Calculated properties

We ran r2SCAN+rVV10 on SiBZrOxNy glass (Si:B:Zr = 70:25:5, O:N = 45:55) (remark: a learned potential made the glass) and found that its density ρ is 2.803 g/cm^3, its modulus of elasticity is 151.762 GPa, its ⟨CN_cation⟩ is 3.836, its average nearest-neighbor bond length is 1.677 Å and its formation energy is -1.799 eV atom⁻¹.
We ran r2SCAN+rVV10 on Ge₀.₁₃Se₀.₂₆S₀.₆₁ glass (remark: a learned potential made the glass) and found that its density ρ is 2.893 g/cm^3, its modulus of elasticity is 10.852 GPa, its mean coordination is 2.260, its average nearest-neighbor bond length is 2.211 Å and its formation energy is -0.043 eV atom⁻¹.
We ran r2SCAN on Zn₃W₄ (space group P321) and found that its density ρ is 14.39 g/cm^3, its energy relative to the most stable decomposition products is 33 meV atom⁻¹, its cohesion energy is 5.15 eV atom⁻¹ and its Fermi-level density of states is 0.27 per eV per atom.
We ran HSE06 on InAl3P3As (space group P3m1) and found that its density ρ is 3.387 g/cm^3, its average nearest-neighbor distance ⟨dNN⟩ is 2.404 Å, its a-axis length is 3.970 Å, its c is 13.06 Å and its mean distance between the indium site and the 4 closest atoms is 2.506 Å.
When BiAlK (space group C2/m) is calculated with r2SCAN, the density ρ is 4.37 g/cm^3, the energy relative to the most stable decomposition products is 65 meV atom⁻¹ and the cohesion energy is 2.54 eV atom⁻¹.
We ran r2SCAN on ordered Cd₀.₅Hg₀.₅Te (space group P-4m2) and found that its density ρ is 6.670 g/cm^3, its average nearest-neighbor distance ⟨dNN⟩ is 2.840 Å, its mean interatomic distance between cadmium and its 4 nearest neighbouring atoms is 2.838 Å and its mean interatomic distance between mercury and its 4 nearest neighbouring atoms is 2.847 Å.
We ran r2SCAN+rVV10 on SiBaOxNy glass (Si:Ba = 93:7, O:N = 23:77) (remark: a learned potential made the glass) and found that its density ρ is 3.18 g/cm^3.
We ran r2SCAN on TaUO₅ (space group P222₁) and found that its density ρ is 8.42 g/cm^3, its energy relative to the most stable decomposition products is 20 meV atom⁻¹ and its cohesion energy is 7.26 eV atom⁻¹.
We ran r2SCAN on InRhLa₂ (space group Pnma) and found that its density ρ is 7.22 g/cm^3.
We ran r2SCAN on MnHf₂ (space group Fd-3m) and found that its density ρ is 11.91 g/cm^3, its energy relative to the most stable decomposition products is 37 meV atom⁻¹, its cohesion energy is 5.38 eV atom⁻¹ and its Fermi-level density of states is 0.71 per eV per atom.
We ran r2SCAN+U on Ni2GeO4 (space group Fd-3m) and found that its density ρ is 6.03 g/cm^3 and its energy relative to the most stable decomposition products is -49 meV atom⁻¹.
When Rb5NaAl3O3(BO3)3 (space group P-6) is calculated with r2SCAN, the density ρ is 3.01 g/cm^3, the energy relative to the most stable decomposition products is 98 meV atom⁻¹ and the cohesion energy is 5.35 eV atom⁻¹.